According to HSE06 + spin-orbit coupling, gallium monotelluride [R3m] has an intrinsic Seebeck coefficient at 600 K with DOS scattering of 299 μV K⁻¹ and an intrinsic Seebeck coefficient at 900 K with DOS scattering of 186 μV K⁻¹.
According to HSE06 + spin-orbit coupling, SrSnTe$_{2}$ [P4/mmm] has an intrinsic Seebeck coefficient at 300 K with DOS scattering of 229 μV K⁻¹, an intrinsic Seebeck coefficient at 600 K with DOS scattering of 144 μV K⁻¹ and an intrinsic Seebeck coefficient at 900 K with DOS scattering of 82 μV K⁻¹.
According to r2SCAN + spin-orbit coupling, Ca$_{4}$Te$_{2}$SeS [P2/m] has an intrinsic Seebeck coefficient at 900 K with DOS scattering of 155 μV K⁻¹.
According to HSE06 + spin-orbit coupling, Sr5Ge3 [I4/mcm] has an intrinsic Seebeck coefficient at 300 K with DOS scattering of -74 μV K⁻¹, an intrinsic Seebeck coefficient at 600 K with DOS scattering of -29 μV K⁻¹ and an intrinsic Seebeck coefficient at 900 K with DOS scattering of -26 μV K⁻¹.
At the HSE06 + spin-orbit coupling level, CaCuScSe$_{3}$ [P2$_{1}$/m] shows an intrinsic Seebeck coefficient at 600 K with DOS scattering of -626 μV K⁻¹ and an intrinsic Seebeck coefficient at 900 K with DOS scattering of -479 μV K⁻¹.
At the HSE06 + spin-orbit coupling level, BiInS$_{2}$ [R$\bar{3}$m] shows an intrinsic Seebeck coefficient at 300 K with DOS scattering of 0 μV K⁻¹ and an intrinsic Seebeck coefficient at 900 K with DOS scattering of 1 μV K⁻¹.
According to r2SCAN + spin-orbit coupling, Sr$_{4}$Bi$_{2}$O [P2$_{1}$/m] (remark: The undoped crystal's own electrons and holes change the coefficient by 10 μV/K or more up to 10¹⁹ per cm³ at 600 K and up to 10²⁰ at 900 K, and the second set's often at heavier doping and lower temperature too. Those values, of which some even have their sign reversed, hang on the gap, and on giving electrons and holes the same relaxation time. r2SCAN usually makes a gap too narrow. HSE06 gives these bands a gap of 0.14 eV) has an intrinsic Seebeck coefficient at 300 K with DOS scattering of -296 μV K⁻¹, an intrinsic Seebeck coefficient at 600 K with DOS scattering of -168 μV K⁻¹ and an intrinsic Seebeck coefficient at 900 K with DOS scattering of -121 μV K⁻¹.
According to r2SCAN + spin-orbit coupling, La$_{4}$N$_{2}$Te$_{2}$Se [C2/m] (remark: The undoped crystal's own electrons and holes change the coefficient by 10 μV/K or more up to 10¹⁸ per cm³ at 900 K, and the second set's often at heavier doping and lower temperature too. Those values hang on the gap, and on giving electrons and holes the same relaxation time. r2SCAN usually makes a gap too narrow. HSE06 gives these bands a gap of 1.21 eV) has an intrinsic Seebeck coefficient at 600 K with DOS scattering of 397 μV K⁻¹ and an intrinsic Seebeck coefficient at 900 K with DOS scattering of 125 μV K⁻¹.
At the r2SCAN + spin-orbit coupling level, BaCu2SnS4 [P3121] (remark: The undoped crystal's own electrons and holes change the coefficient by 10 μV/K or more up to 10¹⁹ per cm³ at 900 K, and the second set's often at heavier doping and lower temperature too. Those values, of which some even have their sign reversed, hang on the gap, and on giving electrons and holes the same relaxation time. r2SCAN usually makes a gap too narrow. HSE06 gives these bands a gap of 1.60 eV) shows an intrinsic Seebeck coefficient at 600 K with DOS scattering of -622 μV K⁻¹ and an intrinsic Seebeck coefficient at 900 K with DOS scattering of -405 μV K⁻¹.
At the HSE06 + spin-orbit coupling level, Na$_{2}$MgPb [P6$_{3}$/mmc] shows an intrinsic Seebeck coefficient at 300 K with DOS scattering of 10 μV K⁻¹ and an intrinsic Seebeck coefficient at 600 K with DOS scattering of 16 μV K⁻¹.
According to HSE06 + spin-orbit coupling, Cs2PdI2Cl4 [I4/mmm] has an intrinsic Seebeck coefficient at 900 K with DOS scattering of -746 μV K⁻¹.
According to r2SCAN + spin-orbit coupling, CaCu$_{2}$O$_{2}$ [I4$_{1}$/amd] has an intrinsic Seebeck coefficient at 900 K with DOS scattering of -888 μV K⁻¹.
According to HSE06 + spin-orbit coupling, BaSb$_{3}$ [C2/m] has an intrinsic Seebeck coefficient at 300 K with DOS scattering of 20 μV K⁻¹, an intrinsic Seebeck coefficient at 600 K with DOS scattering of 30 μV K⁻¹ and an intrinsic Seebeck coefficient at 900 K with DOS scattering of 32 μV K⁻¹.
At the HSE06 + spin-orbit coupling level, Rb$_{3}$Au$_{7}$ [Cmmm] shows an intrinsic Seebeck coefficient at 300 K with DOS scattering of -5 μV K⁻¹, an intrinsic Seebeck coefficient at 600 K with DOS scattering of -6 μV K⁻¹ and an intrinsic Seebeck coefficient at 900 K with DOS scattering of -3 μV K⁻¹.
According to r2SCAN + spin-orbit coupling, CuGaOS [P2$_{1}$/c] (remark: The undoped crystal's own electrons and holes change the coefficient by 10 μV/K or more up to 10¹⁹ per cm³ at 600 K and up to 10²⁰ at 900 K, and the second set's often at heavier doping and lower temperature too. Those values, of which some even have their sign reversed, hang on the gap, and on giving electrons and holes the same relaxation time. r2SCAN usually makes a gap too narrow. HSE06 gives these bands a gap of 1.33 eV) has an intrinsic Seebeck coefficient at 300 K with DOS scattering of -664 μV K⁻¹, an intrinsic Seebeck coefficient at 600 K with DOS scattering of -309 μV K⁻¹ and an intrinsic Seebeck coefficient at 900 K with DOS scattering of -202 μV K⁻¹.
At the r2SCAN + spin-orbit coupling level, InSe$_{3}$ [P1] (remark: The undoped crystal's own electrons and holes change the coefficient by 10 μV/K or more up to 10¹⁹ per cm³ at 900 K, and the second set's often at heavier doping and lower temperature too. Those values, of which some even have their sign reversed, hang on the gap, and on giving electrons and holes the same relaxation time. r2SCAN usually makes a gap too narrow. HSE06 gives these bands a gap of 1.38 eV) shows an intrinsic Seebeck coefficient at 600 K with DOS scattering of -720 μV K⁻¹ and an intrinsic Seebeck coefficient at 900 K with DOS scattering of -482 μV K⁻¹.
At the HSE06 + spin-orbit coupling level, wurtzite indium monoantimonide shows an intrinsic Seebeck coefficient at 300 K with DOS scattering of -202 μV K⁻¹, an intrinsic Seebeck coefficient at 600 K with DOS scattering of -102 μV K⁻¹ and an intrinsic Seebeck coefficient at 900 K with DOS scattering of -74 μV K⁻¹.
At the HSE06 + spin-orbit coupling level, BeGeAs$_{2}$ [I$\bar{4}$2d] shows an intrinsic Seebeck coefficient at 600 K with DOS scattering of 75 μV K⁻¹ and an intrinsic Seebeck coefficient at 900 K with DOS scattering of 66 μV K⁻¹.